r²SCAN run on arsenopyrite-type CoSb2 finished: conventional cell volume (12 atoms) = 241.0 Å³
PBE+D3(BJ) run on rhombohedral BiSbSTe2 (space group R3m, #160) finished: conventional cell volume (hexagonal axes, Z = 3) = 441.9 Å³, volume per atom = 29.46 Å³
vdW-DF3-opt2 run on CoGa3 (space group P42/mnm) finished: conventional cell volume = 249.8 Å³, number of atoms in the cell = 16
r²SCAN run on orthorhombic ScFeIr (space group Imma, #74) finished: conventional cell volume = 187.8 Å³, number of atoms in the cell = 12
r²SCAN run on ZrIrSi (space group Pnma) finished: conventional cell volume (12 atoms) = 192.5 Å³
GGA-PBE run on K2Fe5Sn3 (space group I4/mmm) finished: conventional cell volume (20 atoms) = 446.0 Å³
r²SCAN run on hexagonal Ca2NpN2 (space group P6_3/mmc, #194) finished: conventional cell volume (10 atoms) = 198.1 Å³
DFT-LDA run on K2Na2SnO4 (space group C2/m) finished: conventional cell volume (18 atoms) = 275.5 Å³, volume per atom = 15.30 Å³